Computed values

ordered Cd₀.₂₅Hg₀.₂₅Zn₀.₅S (space group I-4)
functional: Stillinger-Weber (force field)
lowest Γ-point phonon frequency excluding acoustic modes (imaginary reported as negative): 102.9 cm-1

GaPdSr (space group P-6m2)
functional: DFT-r2SCAN
interband ε_2 at 3 eV: 5.9
interband ε_2 at 5 eV: 2.2

PrCs₂Te₂I (space group P-3m1), (01-12) face, against: GaAs
functional: band alignment (HSE06, as a correction to r2SCAN)
remark: 4f levels left out
HSE06 conduction band offset relative to GaAs: 1.49 eV
HSE06 valence band offset (hole barrier) from GaAs: -0.56 eV
HSE06 min(CBO, VBO) vs. GaAs: -0.56 eV

Pn-3m Cu₂O(110) on top of I-42d CuInSe₂(110)
functional: r2SCAN+rVV10
d_min (film–substrate): 2.17 angstrom
interface dipole potential: -0.659 eV

ordered Mg₀.₁₂₅Cd₀.₈₇₅Te (space group Cm), As substituting for Te (site 3 of 8), 1-in-24 replacement
functional: DFT-HSE06
remark: doubtful: it includes the strain energy of another functional's geometry
substitutional energy: 1.97 eV

Y₂Ba₃P₄ (space group P2₁/m)
functional: PET-MAD, harmonic, on a structure that the potential relaxed and DFT didn't
lowest zone-center optical phonon frequency (MLIP, imaginary shown as negative): 13 cm-1
highest Γ-point phonon frequency without LO-TO splitting (machine-learning potential): 332 cm-1
lowest vibrational wavenumber among modes that double the unit cell (machine-learned force field, negative when imaginary): 7 cm-1
MLIP minimum phonon frequency ω_min (negative if imaginary, otherwise 0): 0 cm-1
phonon ω_max (MLIP): 332 cm-1
mean phonon frequency ⟨ω⟩ (MLIP): 150 cm-1

PrPS (space group Pnma)
functional: DFT-r2SCAN
bulk modulus B_0: 78 GPa

ordered ZrPtCuIn₀.₅Al₀.₅ (space group P-4m2)
functional: DFT-r2SCAN
Zr 4d contribution to N(E_F) in states per eV per Zr atom: 0.69
Pt 5d contribution to N(E_F) in states per eV per Pt atom: 0.20
Cu 3d contribution to N(E_F) in states per eV per Cu atom: 0.16
In 5s contribution to N(E_F) in states per eV per In atom: 0.012
In 5p contribution to N(E_F) in states per eV per In atom: 0.20
Al 3p contribution to N(E_F) in states per eV per Al atom: 0.30